Simulation summary

Calculations on monolayer MoSi2N4 on PdBi2 with r2SCAN+rVV10 with HSE06 band edges (remark: this method failed a lab check: a barrier's change between two contacts, against spectra) yield a Schottky barrier to the conduction band of 0.150 eV and a Schottky barrier to the valence band of 2.23 eV.

With r2SCAN+rVV10 with HSE06 band edges, we obtain for a tin-site vacancy (V(Sn)) in Ag2CdSnSe2S2 in Fmm2 (in the growth that favours it most) an E_form at the VBM (q = +2) of 1.78 eV, an E_form at the VBM (q = +1) of 2.11 eV, an E_form at the VBM (q = 0) of 2.74 eV, an E_form at the VBM (q = -1) of 3.93 eV, an E_form at the VBM (q = -2) of 4.55 eV and an E_form at the VBM (q = -3) of 5.87 eV.

Calculations on a random alloy of MgSi(P1−xAsx)2 (x = 0.75) in I-42d with r2SCAN meta-GGA yield a ΔH_f of -0.4 eV atom⁻¹.

With r2SCAN meta-GGA, we obtain for Ni7Zn6Ge2 in Fd-3m a g(E_F) of 0.41 per eV per atom.

Calculations on the (010) KNa2AuO2 surface in Ibam with r2SCAN meta-GGA yield an E_surf of 0.6 J m-2.

With r2SCAN meta-GGA, we obtain for ThNiSn in F-43m (at 300 K) a frequency at 50% cumulative lattice thermal conductivity for 100 nm grains of 71 cm-1 and a frequency at 90% cumulative lattice thermal conductivity for 100 nm grains of 109 cm-1.

With r2SCAN meta-GGA, we obtain for SbB3O6 in C2 a highest LO frequency of the IR-active modes of 1530 cm-1.

With r2SCAN meta-GGA, we obtain for Cs3Ag2Cl3Br2 in Fmmm a unit cell dimension a of 7.367 angstrom, a lattice parameter b of 7.369 angstrom and a unit cell dimension c of 27.44 angstrom.

With rVV10, we obtain for ordered In0.2Ga0.2Al0.6Sb in Imm2 a hole effective mass (harmonic mean over directions) of 0.091 mₑ.

With Boltzmann equation in r2SCAN, we obtain for BaH(OH) in P4/nmm an average phonon linewidth-to-frequency ratio at room temperature from the Boltzmann transport equation with r2SCAN of 27.30 %.

With r2SCAN+rVV10, we obtain for P6/mmm YSi2(10-11) grown on Cmcm ZrSi2(010) a W_sep of 2.24 J m-2, a shortest interatomic distance across the interface of 2.34 angstrom and a junction contact potential of -0.16 eV.

Calculations on Ba2CaPd3Sb4 in P-4m2 with r2SCAN+rVV10 yield an elastic tensor component C11 of 93.3 GPa, an elastic tensor component C12 of 55.3 GPa, an elastic tensor component C13 of 52.6 GPa, an elastic tensor component C33 of 91.5 GPa, an elastic tensor component C44 of 25.9 GPa and an elastic tensor component C66 of 26.4 GPa.

Calculations on the hydrogen interstitial (H(i)) in MgBeSn2P4 in I-4 (in the growth that favours it most) with r2SCAN with HSE06 band edges yield a formation energy for E_F in the middle of the band gap of 1.49 eV.

With r2SCAN meta-GGA, we obtain for Ba2Pt3AgSn4 in P-4m2 a crystallographic density D_x of 9.69 g cm⁻³.

Calculations on ScTaC2 in R-3m with r2SCAN meta-GGA yield a theoretical energy gap of 0.0 eV.

With PET-OMat-S (machine-learned potential), we obtain for TaMnPd6 in P4/mmm an average volume per atom of 15 Å3/atom.

With r2SCAN meta-GGA, we obtain for CaTi4S8 in C2/m a shear modulus μ of 29.8 GPa, an elastic modulus of 74.2 GPa, a ν of 0.24, a crystallographic density D_x of 2.90 g cm⁻³, a bulk modulus (K) of 45.1 GPa and an elastic anisotropy index Aᵁ of 1.7.

Calculations on La3Cu2 in I4/mmm with r2SCAN meta-GGA yield a magnetisation μ_0M of 0.057 T and a Fermi-level spin polarization of 4 %.

Calculations on Ac2H4Se in R-3m with r2SCAN meta-GGA yield an E above hull of 0.0 meV/atom, an E_coh per atom of 3.86 eV atom⁻¹, a crystallographic density D_x of 7.31 g cm⁻³ and a SOC-corrected formation energy of -1.155 eV atom⁻¹.

Calculations on C8H6Br2N2S in Pca21 with r2SCAN+rVV10 yield an E above hull of 337 meV/atom, an E_coh per atom of 4.76 eV atom⁻¹ and a crystallographic density D_x of 2.24 g cm⁻³.

With r2SCAN meta-GGA, we obtain for Pt2AuAl2 in P4/mbm a reflectance at 450 nm of 55 %, a reflectance at 550 nm of 58 %, a reflectance at 633 nm of 52 % and a reflectance at 650 nm of 52 %.

Calculations on MoFe3 in Pm-3n with r2SCAN meta-GGA yield an average volume per atom of 13 Å3/atom.

Calculations on holes in Ca3Ga2Ge4O14 in C2 with HSE06 + spin-orbit coupling (remark: The holes are so heavy that they may hop rather than move in bands, which the calculation assumes) yield a maximum PF/τ at room temperature of 6.8 ×10¹⁰ W/(m K² s), a maximum PF/τ at 600 K of 5.3 ×10¹⁰ W/(m K² s) and a maximum PF/τ at 900 K of 5.2 ×10¹⁰ W/(m K² s).

With HSE06 hybrid DFT, we obtain for MgCu6Si2 in P4/mmm a theoretical energy gap of 0.0 eV.